Task: estimate the r2SCAN+rVV10 result for tetragonal GdOBr (gadolinium oxybromide) in P4/nmm, No. 129.
Answer: energy above hull 0.0 meV/atom, cohesive energy 6.09 eV/atom and density 6.89 g/cm³

Task: estimate the r2SCAN+rVV10 result for CsK2IrO2 in Pnnm.
Answer: energy above hull 70 meV/atom, cohesive energy 3.72 eV/atom, density 5.06 g/cm³ and formation energy with spin-orbit coupling -1.059 eV/atom

Task: estimate the r2SCAN+rVV10 result for C12H28Cd3N30O2 in C2.
Answer: energy above hull 77 meV/atom, cohesive energy 4.36 eV/atom and density 2.38 g/cm³

Q: What does r2SCAN+U+rVV10 give for triclinic C20H28CoNa2O26 in P-1, No. 2?
A: The energy above hull is 89 meV/atom and the density is 1.85 g/cm³.

Q: What does r2SCAN meta-GGA give for monoclinic Ac5O4(SeO3)2Cl3 in C2/m, No. 12?
A: The energy above hull is 18 meV/atom, the cohesive energy is 5.59 eV/atom, the density is 6.73 g/cm³ and the formation energy with spin-orbit coupling is -2.835 eV/atom.

Q: What does r2SCAN+rVV10 give for CsYSnCl6 in P312?
A: The energy above hull is 62 meV/atom, the cohesive energy is 3.95 eV/atom, the density is 2.82 g/cm³ and the formation energy with spin-orbit coupling is -2.117 eV/atom.

Q: What does r2SCAN meta-GGA give for cubic K2YNpO6 in Fm-3m, No. 225?
A: The energy above hull is 10 meV/atom, the cohesive energy is 5.59 eV/atom, the density is 5.37 g/cm³ and the formation energy with spin-orbit coupling is -2.913 eV/atom.

Q: What does r2SCAN meta-GGA give for orthorhombic LiLa4CuO8 in Cmmm, No. 65?
A: The energy above hull is 0.0 meV/atom, the cohesive energy is 6.17 eV/atom and the density is 6.85 g/cm³.